At the DFT-PBE level, barium hexafluoroiridate(IV) [R-3m, rhombohedral] shows a magnetization M of 0.12 μB per atom.
According to r2SCAN+rVV10, UTiSi [P4/nmm] (remark: the magnetic order is undecided) has a max. atomic moment of 2.46 Bohr magnetons, a magnetisation μ0M of 0.53 T, an absolute spin polarisation at the Fermi level of 65 % and a min(E_non-FM) − EFM of 2.3 meV per magnetic atom.